{"compound": "Rb2LiAlSb2", "space_group": "P-4m2, tetragonal", "method": "GGA-PBE", "unit cell volume [Å³]": 193.7, "number of atoms in the cell": 6}